According to r²SCAN, Ca2Mn2Ge2C (space group C2/m) (remark: doubtful: the run may have ended in a false, metastable or unconverged electronic or spin state) has a lowest Γ-point phonon frequency excluding acoustic modes (imaginary reported as negative) of 109.6 cm^-1.
According to HSE, In4P3Sb (space group R3m) has a lowest Γ-point phonon frequency excluding acoustic modes (imaginary reported as negative) of 34.85 cm^-1.
According to r²SCAN, K2CaSn2S4 (space group C2/m) (+3.6% biaxial strain parallel to (100)) has a lowest Γ-point phonon frequency excluding acoustic modes (imaginary reported as negative) of 16.17 cm^-1.
At the GGA-PBEsol level, GaAlNP (space group Pmc21) shows a lowest Γ-point phonon frequency excluding acoustic modes (imaginary reported as negative) of 103.4 cm^-1.
At the EAM (force field) level, Pt2AgCu (space group P4mm) shows a lowest Γ-point phonon frequency excluding acoustic modes (imaginary reported as negative) of 84.64 cm^-1.
At the rigid-ion Morse (force field) level, Li2O (space group Fm-3m) (+4.5% uniaxial strain along [001]) shows a lowest Γ-point phonon frequency excluding acoustic modes (imaginary reported as negative) of 457.2 cm^-1.
According to r²SCAN, YNbO4 (space group P2/c) (-1.2% uniaxial strain along [100]) has a lowest Γ-point phonon frequency excluding acoustic modes (imaginary reported as negative) of 135.2 cm^-1.
According to GFN1-xTB (tight binding), GeSi6C (space group P3m1) has a lowest Γ-point phonon frequency excluding acoustic modes (imaginary reported as negative) of 30.50 cm^-1.
According to r²SCAN, AgHgPSe4 (space group Pc) has a lowest Γ-point phonon frequency excluding acoustic modes (imaginary reported as negative) of 29.06 cm^-1, an average electronic part of the relative permittivity of 8.380 and a mean long-wavelength refractive index of 2.895.
According to PET-OMAD-S (machine-learned potential), CaMgRh2N2 (space group P4/mmm) has a lowest Γ-point phonon frequency excluding acoustic modes (imaginary reported as negative) of -35.85 cm^-1.
According to GGA-PBEsol, Cu2HgGeS2Se2 (space group Fmm2) has a lowest Γ-point phonon frequency excluding acoustic modes (imaginary reported as negative) of 34.89 cm^-1.
At the PET-MAD-S 1.6 (machine-learned potential) level, Rh2ZnIn (space group P4/mmm) (keeping the Rh2ZnAl lattice) shows a lowest Γ-point phonon frequency excluding acoustic modes (imaginary reported as negative) of 167.8 cm^-1.